DFT results

According to Boltzmann transport at a constant relaxation time (r2SCAN's bands fitted to HSE06's, with spin-orbit coupling), Au2SbAsTe2 (P21/c, no. 14) (temperature: 600, bands: hse06, doping: 19) has a Seebeck coefficient at 600 K and an electron concentration of 10¹⁹ cm⁻³ in the constant relaxation time approximation of -396 uV/K, a conductivity effective mass m*c for 10¹⁹ cm⁻³ n-type doping at 600 K of 0.33 m_e, an electron Fermi-surface complexity factor (carrier density 10¹⁹ cm⁻³, T = 600 K) of 6.2, a power factor S²σ at optimal electron doping at 600 K for a relaxation time of 10 fs of 50.7 μW/(cm K²), an n-type PF_max (best axis, 600 K, τ = 10 fs) of 75.8 μW/(cm K²) and an n-type power factor anisotropy at 600 K (best-axis peak over worst-axis value at the same doping) of 2.2.